Within r2SCAN+rVV10, C₁₀H₈CoN₁₄ in C2/c, No. 15 is found to have an effective density of states in the valence band at 300 K of 9.2e+20 cm^-3 and a spacing between the uppermost valence band and the next one of like spin of 0.01 eV.
Within DFT (r2SCAN), NpFe₄P₁₂ in Im3̄, No. 204 is found to have an effective density of states in the valence band at 300 K of 4.2e+18 cm^-3, a spacing between the uppermost valence band and the next one of like spin of 0.26 eV and a separation of the valence-band edges of the two spin channels of 0.07 eV.
Within DFT (r2SCAN), Tl2Zn3TcF12 in R-3m is found to have an effective density of states in the valence band at 300 K of 2.1e+21 cm^-3, a spacing between the uppermost valence band and the next one of like spin of 0.00 eV and a separation of the valence-band edges of the two spin channels of 0.04 eV.
Within DFT (r2SCAN), Eu₂ZnO₂BrCl in I4mm, No. 107 is found to have an effective density of states in the valence band at 300 K of 1.2e+21 cm^-3, a spacing between the uppermost valence band and the next one of like spin of 0.00 eV and a separation of the valence-band edges of the two spin channels of 1.97 eV.
Sr3Fe3TaSi2O14 in P321 was studied in r2SCAN+U, where its effective density of states in the valence band at 300 K equals 1.2e+20 cm^-3, its spacing between the uppermost valence band and the next one of like spin equals 0.06 eV and its separation of the valence-band edges of the two spin channels equals 0.27 eV.
Within r2SCAN+rVV10, CaNpCl₆ in R3̄, No. 148 is found to have an effective density of states in the valence band at 300 K of 9.8e+20 cm^-3, a spacing between the uppermost valence band and the next one of like spin of 0.00 eV and a separation of the valence-band edges of the two spin channels of 1.04 eV.
Within r2SCAN+rVV10, C18H20CuN6O8 in P-1 is found to have an effective density of states in the valence band at 300 K of 6.3e+20 cm^-3, a spacing between the uppermost valence band and the next one of like spin of 0.70 eV and a separation of the valence-band edges of the two spin channels of 0.58 eV.
Li₂CoMnCl₆ in R3, No. 146 was studied in r2SCAN+U, where its effective density of states in the valence band at 300 K equals 1.1e+21 cm^-3, its spacing between the uppermost valence band and the next one of like spin equals 0.00 eV and its separation of the valence-band edges of the two spin channels equals 0.45 eV.
Fe₁₀OF₁₉ in Amm2, No. 38 was studied in r2SCAN+U, where its effective density of states in the valence band at 300 K equals 6.2e+20 cm^-3, its spacing between the uppermost valence band and the next one of like spin equals 0.17 eV and its separation of the valence-band edges of the two spin channels equals 0.18 eV.
Within DFT (r2SCAN), Cr₂FeAl in F4̄3m, No. 216 is found to have an effective density of states in the valence band at 300 K of 5.7e+20 cm^-3, a spacing between the uppermost valence band and the next one of like spin of 0.22 eV and a separation of the valence-band edges of the two spin channels of 0.12 eV.
KSrCrCl₆ in P3̄1c, No. 163 was studied in r2SCAN+U+rVV10, where its effective density of states in the valence band at 300 K equals 8.2e+20 cm^-3, its spacing between the uppermost valence band and the next one of like spin equals 0.00 eV and its separation of the valence-band edges of the two spin channels equals 0.19 eV.
LiLa2CrO6 in P-1 was studied in r2SCAN+U, where its effective density of states in the valence band at 300 K equals 8.9e+20 cm^-3, its spacing between the uppermost valence band and the next one of like spin equals 0.03 eV and its separation of the valence-band edges of the two spin channels equals 1.28 eV.
CeSnBr₆ in C2/m, No. 12 was studied in r2SCAN+rVV10, where its effective density of states in the valence band at 300 K equals 1e+20 cm^-3 and its E(VB) − E(VB−1) equals 0.95 eV.
BaMn₂TiSi₂O₁₀ in P2₁/m, No. 11 was studied in r2SCAN+U, where its effective density of states in the valence band at 300 K equals 4e+20 cm^-3, its spacing between the uppermost valence band and the next one of like spin equals 0.01 eV and its separation of the valence-band edges of the two spin channels equals 0.69 eV.
Within r2SCAN+rVV10, C32H36Al2Cl2CrN2S2 in P-1 is found to have an effective density of states in the valence band at 300 K of 4e+20 cm^-3, a spacing between the uppermost valence band and the next one of like spin of 0.10 eV and a separation of the valence-band edges of the two spin channels of 0.02 eV.
Cs₂UI₄Cl₂ in C2/m, No. 12 was studied in r2SCAN+U, where its effective density of states in the valence band at 300 K equals 3.3e+19 cm^-3, its spacing between the uppermost valence band and the next one of like spin equals 0.19 eV and its separation of the valence-band edges of the two spin channels equals 0.38 eV.